DFT results

compound; symmetry; theory; width of the hyperbolic frequency range [eV]; mean ε2 over 800–2500 nm (interband only, no Drude term)
Hf4CuGa3; Pmm2; r²SCAN; 0.00; 31